DFT results

## CuAu-ordered Ga2SbAs
DFT-PBEsol results
volume of the unit cell: 102.4 Å³
number of formula units Z: 1

## RuCo2Cu4Au2 (space group Immm, no. 71)
PET-OMat-S (machine-learned potential) results
unit cell volume (Z = 2): 240.8 Å³